At the DFT-r2SCAN level, TiPt3Cu2 [Cmmm, orthorhombic] shows a volume of 14.0 Å³ per atom.
According to DFT-r2SCAN, Ti11Ni9Pt4 [C2/c, monoclinic] has a volume of 13.8 Å³ per atom.
At the DFT-r2SCAN level, Zr2Au3Al5 [Cmc21, orthorhombic] shows a volume of 17.6 Å³ per atom.
At the PET-OMat-S (machine-learned potential) level, TiCo2CuAlGa [Pmm2] (1 + 1 superlattice) shows a volume of 12.8 Å³ per atom.